Simulation summary

Ga2 Se2 Te2 Zn1 in C2 / GGA-PBEsol / unit cell volume 373.6 Å³ / number of atoms in the cell 14
Nb2 Ni7 in C2/m / r2SCAN meta-GGA / unit cell volume (Z = 2) 213.8 Å³
SC16 gallium(III) arsenide / GGA-PBEsol / volume of the unit cell (Z = 8) 337.0 Å³ / volume per atom 21.06 Å³
C1 Cu2 La1 Ru2 in P4/mmm / PET-OMAD-S (machine-learned potential) / unit-cell volume 89.42 Å³ / number of atoms in the cell 6
BaPt6B4 in P6/mmm / r2SCAN meta-GGA / cell volume (11 atoms) 174.6 Å³ / volume per atom 15.87 Å³
As4 Ba2 Li3 in Ibam / r2SCAN+rVV10 / unit cell volume 860.4 Å³ / number of atoms in the cell 36
Cd1 Ge2 O4 Pt1 in Cm / rev-vdW-DF2 / volume of the unit cell 214.3 Å³ / number of atoms in the cell 16
Al9 Co2 La1 in P6/mmm / r2SCAN meta-GGA / unit cell volume 204.6 Å³ / number of formula units Z 1
Pb8 S1 Se4 Te3 in P3m1 / PET-OMat-S (machine-learned potential) / cell volume V (16 atoms) 629.6 Å³
Nb5 S6 Ta1 in P-31m / HISS / conventional cell volume (12 atoms) 181.6 Å³ / volume per atom 15.13 Å³
Ba2 Cu1 Ir1 in Amm2 / AM05 / unit cell volume (8 atoms) 228.5 Å³
Bi1 Ti2 Zr1 in Cmcm / r2SCAN meta-GGA / conventional cell volume 334.4 Å³ / number of formula units Z 4
olivine-type Mg2SiS4 in Pnma / r2SCAN meta-GGA / volume of the conventional unit cell 560.6 Å³ / number of atoms in the cell 28
Cu3 In5 La2 in Ibam / r2SCAN meta-GGA / conventional cell volume 908.0 Å³ / number of formula units Z 4
L12 TiPd3 in Pm-3m / EAM (force field) / unit cell volume (4 atoms) 62.91 Å³ / volume per atom 15.73 Å³
Ba3Sn2 in P43212 / r2SCAN meta-GGA / unit-cell volume (20 atoms) 802.7 Å³